Simulation summary

| compound | space group | functional | average imaginary part of the interband relative permittivity (800–2500 nm) |
|---|---|---|---|
| Sn₂Pt₉Sb | P4/mmm | r2SCAN | 16 |
| ZnPtRh₆ | C2/m | r2SCAN | 121 |
| SnZn₂Ag₈ | P2/m | r2SCAN | 40 |
| Pd₈Sr₂P | Amm2 | r2SCAN | 36 |